DFT results

Ti3CuSi3 (Cmcm) by r²SCAN -> volume of the conventional unit cell 402.4 Å³, number of atoms in the cell 28, volume per atom 14.37 Å³
CsCl-type AlIr by DFT-LDA -> volume of the conventional unit cell (2 atoms) 26.41 Å³
PtAg7 (C2/m) by r2SCAN+rVV10 -> volume of the conventional unit cell 265.9 Å³, number of atoms in the cell 16, volume per atom 16.62 Å³
Ga3Ca2 (Immm) by MACE-MPA-0 (machine-learned potential) -> volume of the conventional unit cell (Z = 2) 233.9 Å³
PtMgO3 (Cmcm) by GAM -> volume of the conventional unit cell 213.1 Å³, number of atoms in the cell 20
Mg2BaLi2Ge2 (R-3m) by DFT-LDA -> volume of the conventional unit cell (hexagonal axes) 453.4 Å³, number of atoms in the cell 21, volume per atom 21.59 Å³
LuPtP (P-6m2) by r²SCAN -> volume of the conventional unit cell 54.51 Å³, number of formula units Z 1, volume per atom 18.17 Å³
AlTa5C2 (P-6m2) by GGA-PBEsol -> volume of the conventional unit cell (8 atoms) 115.8 Å³, volume per atom 14.47 Å³
SiGe7 (Pmm2) by GGA-PBE -> volume of the conventional unit cell 375.5 Å³, number of formula units Z 2
Mg4Co8Si16O39ClF9 (P1) by r2SCAN+U+rVV10 -> volume of the conventional unit cell 1055 Å³, number of formula units Z 1, volume per atom 13.70 Å³
Ru6Ti2B (Fm-3m) by rVV10 -> volume of the conventional unit cell 500.7 Å³, number of atoms in the cell 36, volume per atom 13.91 Å³
ordered Ba0.5Ca0.5F (R-3m) by r²SCAN -> volume of the conventional unit cell (hexagonal axes) 315.8 Å³, number of atoms in the cell 12
Pd2AuCu (P4/mmm) by HSE -> volume of the conventional unit cell (4 atoms) 59.85 Å³, volume per atom 14.96 Å³
Al2TiNi (P3m1) by r²SCAN -> volume of the conventional unit cell 57.94 Å³, number of atoms in the cell 4, volume per atom 14.48 Å³
Pb2KRbSb2 (Cm) by r²SCAN -> volume of the conventional unit cell (12 atoms) 475.0 Å³, volume per atom 39.58 Å³
RhAsO4 (I41md) by r²SCAN -> volume of the conventional unit cell (Z = 4) 239.8 Å³